Calculated properties

AuSi in Cmcm by r²SCAN → cell volume 143.4 Å³, number of atoms in the cell 8
Hf7Zr(CN2)16 in C2 by r²SCANh → cell volume (112 atoms) 1808 Å³, volume per atom 16.14 Å³
V8Zn in I4/mmm by r²SCAN → cell volume 240.8 Å³, number of formula units Z 2, volume per atom 13.38 Å³
Nb2Ge3 in I4/mmm by r²SCAN → cell volume (Z = 2) 164.4 Å³, volume per atom 16.44 Å³
BaHfNb2O8 in P-3m1 by CHGNet 0.3.0 (machine-learned potential) → cell volume 225.0 Å³, number of formula units Z 1, volume per atom 18.75 Å³
MnHgSeTe in P3m1 by GGA-PBEsol (remark: not the ground state) → cell volume (Z = 1) 118.1 Å³
Mg2Hf2Ti in I4/mmm by MACE-MPA-0 (machine-learned potential) → cell volume (10 atoms) 211.4 Å³
FeGa15Si16O48 in P31m by r²SCAN → cell volume 916.0 Å³, number of formula units Z 1, volume per atom 11.45 Å³
Ca5Ge3 in I4/mcm by GGA-PBE → cell volume (Z = 4) 886.7 Å³
zincblende aluminum monophosphide by r²SCAN, at 300 K with vibrations → cell volume (8 atoms) 165.5 Å³, volume per atom 20.69 Å³
Mg2ScZn in F-43m by LDA → cell volume (16 atoms) 292.3 Å³, volume per atom 18.27 Å³
Sc3GeN in Pm-3m by HSE12 → cell volume (Z = 1) 81.40 Å³
SrAl2Si2 in P-3m1 by GGA-PBE → cell volume 114.2 Å³, number of atoms in the cell 5
Sr2Mg5As3N2 in I4/mmm by r²SCAN → cell volume 450.0 Å³, number of atoms in the cell 24, volume per atom 18.75 Å³
Cr3PtAsP in Pmc2_1 by GGA-PBE → cell volume (12 atoms) 172.2 Å³, volume per atom 14.35 Å³
Ba2HfOS3 in Immm by GGA-PBEsol → cell volume 328.6 Å³, number of formula units Z 2
LaAu2CdGa2 in P-3m1 by TM (remark: doubtful: the cell isn't fully relaxed) → cell volume 123.2 Å³, number of atoms in the cell 6
Ti2TcPt in Fm-3m by GGA-PBEsol → cell volume 235.8 Å³, number of formula units Z 4
B2 rhodium aluminide by GGA-PBEsol → cell volume (2 atoms) 26.27 Å³
Hg(IO3)2 in P-3 by r²SCAN+rVV10 → cell volume 124.8 Å³, number of formula units Z 1, volume per atom 13.87 Å³
Cr6Re5C7 in P-6m2 by r²SCAN → cell volume (18 atoms) 177.8 Å³
Hf3TiS4Se4 in Pm by HSE06+D3 → cell volume (12 atoms) 280.3 Å³
Ti2PtSi2 in C2/m by r²SCAN → cell volume 149.4 Å³, number of atoms in the cell 10
Cs4MgCr3Br12 in Im-3 by r²SCAN → cell volume (Z = 2) 1238 Å³